Calculated properties

ZnGeAsP (Cc, monoclinic), Ge-on-Zn antisite defect, at the chemical potential limit most favorable to the defect; r2SCAN with HSE06 band edges (remark: further charges may be stable); energy of defect formation with the Fermi level at the gap centre 1.48 eV
Sr3In3Ge2NbO14 (P321, trigonal); HSE06; D_calc 5.183 g/cm³; average distance from each atom to its closest neighbor 1.957 Å; lattice constant a 8.601 Å; length of lattice vector c 5.349 Å; average of the 4 shortest interatomic distances from the In site 2.062 Å
Rb2AuBi (Cmcm, orthorhombic); GGA-PBEsol; θD^el 95.69 K
LiMgO (P-3m1, trigonal); r²SCAN; difference in %R between polarizations (λ = 633 nm) 61 points; redness minus yellowness (a* − b*) -17
BiFeSc2O6 (R3); r2SCAN+U; bismuth electric field gradient (Vzz) 16.9 ×10²¹ V/m²; Bi-site field-gradient asymmetry parameter 0.01; unsigned quadrupole coupling constant (QCC) of Bi 172 MHz; highest Bi NQR frequency 28.7 MHz; iron electric field gradient (Vzz) 1.07 ×10²¹ V/m²; Fe-site field-gradient asymmetry parameter 0.02
FeAl (P4/mmm); r²SCAN; Fe 3d partial density of states at the Fermi level per eV per Fe atom 0.71; Al 3p partial density of states at the Fermi level per eV per Al atom 0.19
Sc4IrZn (F-43m, cubic); r²SCAN; unscreened plasma energy of the conduction electrons 1.46 eV; lowest plasmon excitation energy 12.82 eV; solar energy absorption of an opaque layer 43 %; T_lum (film thickness 10 nm) 18 %; average interband ε₂ between 800 and 2500 nm 36
NbRhNi (I4mm, tetragonal); HSE06 (remark: doubtful: it includes the strain energy of another functional's geometry); ΔHf -0.43 eV atom⁻¹
BaZr(IO3)6 (P-1, triclinic); r2SCAN + spin-orbit coupling; spin splitting of the valence band 0.00 meV; linear spin-splitting coefficient for holes 0.00 eV Å; magnitude of the conduction-band spin splitting 0.00 meV; conduction band spin splitting parameter αc 0.00 eV Å
CaPtAu2Ga4 (R-3m); r²SCAN; volume-normalized absorption cross section of a small nanosphere in water (400–700 nm) 13 μm²/μm³; volume-normalized absorption cross section of a small nanosphere in water (700–1350 nm) 2.8 μm²/μm³
α-calcium fluoride, F self-interstitial; HSE06; FWHM at 300 K of the luminescence from electron capture by a centre of charge 0 0.91 eV
LaAg3P2S8 (C2/c, monoclinic), interstitial H atom; HSE06; (+/-) CTL above the VBM 1.84 eV; (+/-) CTL below the CBM 1.20 eV
Ba2CeBe2As4 (C2/m, monoclinic); r²SCAN; r2SCAN Eg w/o SOC 0.65 eV
TlMnSbSe3 (P21/m), 121Sb Mössbauer spectrum; r2SCAN+rVV10; isomer shift at Sb nuclei (InSb standard) -7.30 mm/s; Sb quadrupole interaction eQV_zz 3.83 mm/s; antimony electric field gradient (Vzz) -8.74 ×10²¹ V/m²; Sb-site field-gradient asymmetry parameter 0.02
Fr2NaLuCl6 (Fm-3m, cubic); r2SCAN+rVV10; shortest Lu–Cl distance 2.57 Å; shortest Na–Cl distance 2.73 Å; shortest Fr–Cl distance 3.75 Å
BiI3-type ferric chloride(10-17), top layer Cl, then Fe, from the bulk band edges; r2SCAN+U+rVV10; E_vac − E_CBM 6.08 eV
Y4Ru7Ge6 (Im-3m, cubic); r²SCAN; plasma energy ħω_p 2.34 eV; RMS Fermi velocity 2.44 ×10⁵ m/s; ρ0 × λ 24.8 ×10⁻¹⁶ Ω m²
VFe2Pd9 (P4/mmm, tetragonal); r²SCAN; logarithmic derivative of the magnetic moment with respect to volume 0.33; bulk modulus B 187 GPa
Zn2SnSe4 (I-4, tetragonal), substitutional Al impurity at the Zn site, 2c site (0, 0.5, 0.25), most favorable growth conditions for this defect; r2SCAN+rVV10 with HSE06 band edges; E_form at the VBM (q = +1) -0.81 eV; E_form at the VBM (q = 0) 0.94 eV
TiPd5Si (P4/mmm); GGA-PBEsol; mean atomic volume 14.7 Å³ per atom
ThSe (Fm-3m); PBEsol + spin-orbit coupling; high-energy cut-off of the phonon spectrum 25 meV
NaNbN2 (R-3m); r²SCAN; ΔHf -0.97 eV atom⁻¹
LaAg2Zn10 (Fmmm, orthorhombic); r²SCAN; interband imaginary permittivity ε″ at 0.5 eV 130; interband imaginary permittivity ε″ at 0.75 eV 70; interband imaginary permittivity ε″ at 1 eV 43; interband imaginary permittivity ε″ at 1.25 eV 36; interband imaginary permittivity ε″ at 1.5 eV 31; interband imaginary permittivity ε″ at 2 eV 28
NaYMgWO6 (P2_1, monoclinic); r²SCAN; average net Bader charge per Na atom 0.89 e; average net Bader charge per Y atom 2.25 e; average net Bader charge per Mg atom 1.77 e; average net Bader charge per W atom 3.12 e; average net Bader charge per O atom -1.34 e